First-principles data

We ran PBEsol+DMFT on trigonal V3Mn5Co3Zn in P3m1 (on the lattice of Nb3Mn5Co3Zn) and found that its largest local d moment surviving at long times in the paramagnet is 0.963 Bohr magnetons, its maximum instantaneous local moment of a d shell is 2.295 Bohr magnetons and its quasiparticle mass enhancement is 1.761.